First-principles data

At the r²SCAN level, TiRh4 (space group I4/m) shows an average QTAIM atomic volume of Ti of 8.9 Å3 and an average QTAIM atomic volume of Rh of 15.2 Å3.